Calculated properties

monoclinic C8H10O3 in P21 / r²SCAN+rVV10 / DOS effective mass m_d* of the conduction band 6.6 m_0 / N_C (300 K) 4.3e+20 per cm³ / energy separation between the two lowest conduction bands 0.00 eV / hole effective mass m_h* 5.0 m_0 / effective hole mass for density of states calculations 4.1 m_0 / effective valence band density of states (300 K) 2.1e+20 per cm³